Calculations on an O self-interstitial (O_i) in low clinoenstatite MgSiO3 with r2SCAN, against HSE06's band edges yield a defect's acceptor level, above the valence-band top of 2.67 eV and a defect's deepest level, from the nearer band edge of 3.22 eV.
With r2SCAN+rVV10, against HSE06's band edges, we obtain for Co on In's site in zinc-blende InAs [F-43m] a defect's acceptor level, above the valence-band top of 0.12 eV and a defect's deepest level, from the nearer band edge of 0.12 eV.